r²SCAN+D4 predicts that Li2Cd(CO3)2 (space group R-3, rhombohedral) has a unit cell volume (hexagonal axes) of 335.6 Å³ and a number of formula units Z of 3.